Simulation summary

Formula & Space group & Theory & Result \\
\hline
nevskite (BiSe) & P-3m1 & r2SCAN+rVV10 & unit-cell volume (Z = 6) 360.6 Å³; volume per atom 30.05 Å³ \\
TaNiCoCu3 & R3m & EAM (force field) & cell volume V (hexagonal axes) 224.8 Å³; number of atoms in the cell 18 \\
tetragonal Ni$_3$CaB & P4mm, #99 & DFT-HSE06 & unit cell volume 62.42 Å³; number of atoms in the cell 5 \\
rhombohedral AlAuBr$_4$ & R-3m, #166 & PBE+D3(BJ) & unit cell volume (hexagonal axes, Z = 3) 451.7 Å³ \\
SrMg6Cd2 & P4/mmm & DFT-r2SCAN & volume of the conventional unit cell (Z = 1) 226.1 Å³ \\
rhombohedral GaAl$_3$MgCdO$_8$ & R3m, #160 & SevenNet-0 (machine-learned potential) & conventional cell volume (hexagonal axes) 443.6 Å³; number of formula units Z 3 \\
CdSbScS4 & I-4 & DFT-PBEsol & unit cell volume 371.4 Å³; number of atoms in the cell 14 \\
CaY5Si6Te18 & P1 & r2SCAN+rVV10 & unit-cell volume 983.1 Å³; number of formula units Z 1 \\
MgCdZn4Se2Te4 & C222 & vdW-DF3-opt2 & volume of the conventional unit cell (24 atoms) 680.9 Å³; volume per atom 28.37 Å³ \\
YMg7 & P-6m2 & DFT-r2SCAN & cell volume 194.3 Å³; number of formula units Z 1 \\
FePtB & Cmcm & DFT-r2SCAN & cell volume V 130.7 Å³; number of atoms in the cell 12 \\
orthorhombic PtMgSi & Pnma, #62 & DFT-PBEsol & volume of the unit cell 190.3 Å³; number of formula units Z 4 \\
Pt2Mo-type MoNi2 & Immm & DFT-r2SCAN & unit cell volume 72.12 Å³; number of atoms in the cell 6 \\
hexagonal InMg$_5$ & P-62m, #189 & revTPSS & cell volume 134.6 Å³; number of formula units Z 1 \\
rhombohedral Cd$_2$SeTe & R3m, #160 & DFT-PBE & unit cell volume (hexagonal axes) 396.7 Å³; number of formula units Z 3 \\
beta-Si$_3$N$_4$ & P6$_3$/m, #176 & DFT-PBEsol & volume of the unit cell (Z = 2) 146.7 Å³ \\